orthorhombic Al10Cu2La (space group #69)
functional: r²SCAN
unit cell volume: 871.0 Å³
number of formula units Z: 4

tetragonal MgCaAsH (space group #129)
functional: PET-OMAD-S (machine-learned potential)
unit cell volume (Z = 2): 141.4 Å³
volume per atom: 17.68 Å³

YSiGeNbO8 (space group I-4m2)
functional: SevenNet-l3i5 (machine-learned potential)
unit cell volume (24 atoms): 284.9 Å³

tetragonal Cu2La2Mg (space group #127)
functional: SevenNet-0 (machine-learned potential)
unit cell volume (Z = 2): 244.7 Å³
volume per atom: 24.47 Å³

layered lithium niobite
functional: DFT-LDA
unit cell volume: 73.06 Å³
number of formula units Z: 2
volume per atom: 9.132 Å³

Cr2TiS4 (space group C2/m)
functional: GGA-PBEsol
unit cell volume (14 atoms): 223.6 Å³
volume per atom: 15.97 Å³

hexagonal Ga2NiZr6 (space group #189)
functional: r²SCAN
unit cell volume (9 atoms): 179.5 Å³

tetragonal NiAu2Fe (space group #123)
functional: EAM (force field)
remark: not the ground state
unit cell volume: 56.48 Å³
number of atoms in the cell: 4

trigonal SnPtHf6 (space group #147)
functional: PET-MAD-S 1.6 (machine-learned potential)
unit cell volume: 492.6 Å³
number of formula units Z: 3

hexagonal Ni6VSc (space group #194)
functional: r²SCAN
unit cell volume (16 atoms): 185.0 Å³
volume per atom: 11.56 Å³

cubic BaNaP (space group #216)
functional: HSE
unit cell volume: 390.6 Å³
number of formula units Z: 4

tetragonal Au3BaSi (space group #129)
functional: r²SCAN
unit cell volume (Z = 2): 227.9 Å³

CeLi2P2 (space group P4/nmm)
functional: GGA-PBEsol
unit cell volume: 164.9 Å³
number of atoms in the cell: 10

GeTe2 (space group I4/mmm)
functional: SCAN+rVV10
unit cell volume (Z = 4): 352.0 Å³

cubic LiNi (space group #221)
functional: r²SCAN
unit cell volume: 21.54 Å³
number of atoms in the cell: 2

δ-TiCu (space group P4/mmm)
functional: GGA-PBEsol
unit cell volume: 27.30 Å³
number of formula units Z: 1
volume per atom: 13.65 Å³

ZnCd4SSe4 (space group Imm2)
functional: Stillinger-Weber (force field)
unit cell volume (20 atoms): 520.7 Å³

tetragonal ZnNi5Se (space group #123)
functional: HSE
unit cell volume: 83.97 Å³
number of atoms in the cell: 7
volume per atom: 12.00 Å³

Dy2HfS5 (space group Pnma)
functional: r²SCAN
unit cell volume: 644.2 Å³
number of formula units Z: 4

orthorhombic Zn3HgSe4 (space group #25)
functional: HSE
unit cell volume (8 atoms): 196.8 Å³

orthorhombic Ni3Co4Fe (space group #25)
functional: GGA-PBEsol
unit cell volume: 83.96 Å³
number of formula units Z: 1

Sr4CaO(O2)4 (space group I4/mmm)
functional: HSE
unit cell volume (Z = 2): 394.5 Å³

La2PtAu (space group R-3m)
functional: WC
unit cell volume (hexagonal axes, Z = 3): 331.2 Å³

alpha-CrSr2O4 (space group #139)
functional: GGA-PBE
unit cell volume: 184.2 Å³
number of atoms in the cell: 14
volume per atom: 13.15 Å³